First-principles data

Within DFT (PBEsol), Cr5 Mo1 (space group C2/m) is found to have a lowest optical phonon at the zone centre (negative if imaginary) of 170.7 cm⁻¹.
Cu2 Sc1 Zn1 (space group Fm-3m) was studied in OFR2, where its calculated band gap equals 0.00 eV.